{"compound": "BeZnTe2", "space_group": "P-4m2", "system": "conduction-band electrons", "method": "r2SCAN + spin-orbit coupling", "maximum PF/τ at 300 K with a Seebeck coefficient of at least 100 μV/K in magnitude [×10¹⁰ W/(m K² s)]": 2.2, "maximum PF/τ at 600 K with a Seebeck coefficient of at least 100 μV/K in magnitude [×10¹⁰ W/(m K² s)]": 41}
{"compound": "SiC (silicon carbide)", "space_group": "P3m1", "system": "mobile holes (h⁺)", "method": "HSE06 + spin-orbit coupling", "(PF/τ)_max (300 K) [×10¹⁰ W/(m K² s)]": 14, "(PF/τ)_max (600 K) [×10¹⁰ W/(m K² s)]": 36, "(PF/τ)_max (900 K) [×10¹⁰ W/(m K² s)]": 66}
{"compound": "cubic scandium oxide", "space_group": "Ia-3", "system": "conduction-band electrons", "method": "r2SCAN + spin-orbit coupling", "(PF/τ)_max (300 K) [×10¹⁰ W/(m K² s)]": 4.4, "(PF/τ)_max (600 K) [×10¹⁰ W/(m K² s)]": 12, "(PF/τ)_max (900 K) [×10¹⁰ W/(m K² s)]": 18}
{"compound": "CaBa2B6O12", "space_group": "R-3", "system": "mobile holes (h⁺)", "method": "r2SCAN + spin-orbit coupling", "(PF/τ)_max (300 K) [×10¹⁰ W/(m K² s)]": 16, "(PF/τ)_max (600 K) [×10¹⁰ W/(m K² s)]": 18, "(PF/τ)_max (900 K) [×10¹⁰ W/(m K² s)]": 17}
{"compound": "Ca5SrSe6", "space_group": "C2/m", "system": "conduction-band electrons", "method": "r2SCAN + spin-orbit coupling", "(PF/τ)_max (300 K) [×10¹⁰ W/(m K² s)]": 11, "(PF/τ)_max (600 K) [×10¹⁰ W/(m K² s)]": 29, "(PF/τ)_max (900 K) [×10¹⁰ W/(m K² s)]": 49}
{"compound": "AlMgLa3S7", "space_group": "P63", "system": "conduction-band electrons", "method": "r2SCAN + spin-orbit coupling", "(PF/τ)_max (300 K) [×10¹⁰ W/(m K² s)]": 5.9, "(PF/τ)_max (600 K) [×10¹⁰ W/(m K² s)]": 9.6, "(PF/τ)_max (900 K) [×10¹⁰ W/(m K² s)]": 11}
{"compound": "RbAlO2 (rubidium aluminate)", "space_group": "Fd-3m", "system": "mobile holes (h⁺)", "method": "r2SCAN + spin-orbit coupling", "(PF/τ)_max (300 K) [×10¹⁰ W/(m K² s)]": 36, "(PF/τ)_max (600 K) [×10¹⁰ W/(m K² s)]": 57, "(PF/τ)_max (900 K) [×10¹⁰ W/(m K² s)]": 66}
{"compound": "Cd4TeSe2S", "space_group": "I-42m", "system": "mobile holes (h⁺)", "method": "r2SCAN + spin-orbit coupling", "remark": "The undoped crystal's own electrons and holes change the coefficient by 10 μV/K or more up to 10¹⁸ per cm³ at 900 K, and the second set's often at heavier doping and lower temperature too. Those values hang on the gap, and on giving electrons and holes the same relaxation time. r2SCAN usually makes a gap too narrow. HSE06 gives these bands a gap of 1.43 eV", "(PF/τ)_max (300 K) [×10¹⁰ W/(m K² s)]": 6.7, "(PF/τ)_max (600 K) [×10¹⁰ W/(m K² s)]": 21, "(PF/τ)_max (900 K) [×10¹⁰ W/(m K² s)]": 38}
{"compound": "Sb3AsTe6", "space_group": "P21/m", "system": "conduction-band electrons", "method": "r2SCAN + spin-orbit coupling", "remark": "The undoped crystal's own electrons and holes change the coefficient by 10 μV/K or more up to 10¹⁸ per cm³ at 300 K, up to 10¹⁹ at 600 K and up to 10²⁰ at 900 K, and the second set's often at heavier doping and lower temperature too. Those values hang on the gap, and on giving electrons and holes the same relaxation time. r2SCAN usually makes a gap too narrow. HSE06 gives these bands a gap of 0.28 eV", "maximum PF/τ at 300 K with a Seebeck coefficient of at least 100 μV/K in magnitude [×10¹⁰ W/(m K² s)]": 3.4, "maximum PF/τ at 600 K with a Seebeck coefficient of at least 100 μV/K in magnitude [×10¹⁰ W/(m K² s)]": 9.1}
{"compound": "Al2ZnSe3S", "space_group": "P1", "system": "mobile holes (h⁺)", "method": "HSE06 + spin-orbit coupling", "(PF/τ)_max (300 K) [×10¹⁰ W/(m K² s)]": 22, "(PF/τ)_max (600 K) [×10¹⁰ W/(m K² s)]": 43, "(PF/τ)_max (900 K) [×10¹⁰ W/(m K² s)]": 53}
{"compound": "rhombohedral dysprosium oxyfluoride", "system": "mobile holes (h⁺)", "method": "r2SCAN + spin-orbit coupling", "(PF/τ)_max (300 K) [×10¹⁰ W/(m K² s)]": 18, "(PF/τ)_max (600 K) [×10¹⁰ W/(m K² s)]": 31, "(PF/τ)_max (900 K) [×10¹⁰ W/(m K² s)]": 35}
{"compound": "GaYTe3", "space_group": "Ama2", "system": "conduction-band electrons", "method": "r2SCAN + spin-orbit coupling", "remark": "The undoped crystal's own electrons and holes change the coefficient by 10 μV/K or more up to 10¹⁸ per cm³ at 600 K and up to 10¹⁹ at 900 K, and the second set's often at heavier doping and lower temperature too. Those values hang on the gap, and on giving electrons and holes the same relaxation time. r2SCAN usually makes a gap too narrow. HSE06 gives these bands a gap of 0.84 eV", "(PF/τ)_max (300 K) [×10¹⁰ W/(m K² s)]": 6.4, "(PF/τ)_max (600 K) [×10¹⁰ W/(m K² s)]": 19, "(PF/τ)_max (900 K) [×10¹⁰ W/(m K² s)]": 33}
{"compound": "MgB2C2", "space_group": "Pnnm", "system": "conduction-band electrons", "method": "r2SCAN + spin-orbit coupling", "(PF/τ)_max (300 K) [×10¹⁰ W/(m K² s)]": 18, "(PF/τ)_max (600 K) [×10¹⁰ W/(m K² s)]": 69, "(PF/τ)_max (900 K) [×10¹⁰ W/(m K² s)]": 120}
{"compound": "Cs3BP2", "space_group": "C2/c", "system": "mobile holes (h⁺)", "method": "HSE06 + spin-orbit coupling", "(PF/τ)_max (300 K) [×10¹⁰ W/(m K² s)]": 12}
{"compound": "Sr3Hf2TiO9", "space_group": "P-3m1", "system": "electrons", "method": "r2SCAN + spin-orbit coupling", "(PF/τ)_max (300 K) [×10¹⁰ W/(m K² s)]": 21, "(PF/τ)_max (600 K) [×10¹⁰ W/(m K² s)]": 53, "(PF/τ)_max (900 K) [×10¹⁰ W/(m K² s)]": 72}
{"compound": "BaAs2O6", "space_group": "C2/c", "system": "mobile holes (h⁺)", "method": "r2SCAN + spin-orbit coupling", "(PF/τ)_max (300 K) [×10¹⁰ W/(m K² s)]": 9.8, "(PF/τ)_max (600 K) [×10¹⁰ W/(m K² s)]": 17, "(PF/τ)_max (900 K) [×10¹⁰ W/(m K² s)]": 20}